Compound	Symmetry	System	Functional	Smallest principal value of ħω_p [eV]	Ratio of the second-largest to the largest principal plasma energy	Width of the transparency window above the lowest plasmon [eV]	Optical reflectance for 633 nm light [%]	Plasmonic figure of merit −ε′/ε″ at 633 nm	CIELAB L*
Cs6CdC48	P2/m	wavelength: 633, thickness: 10	DFT (PBEsol)	0.75	0.94	0.56	37	0.00	42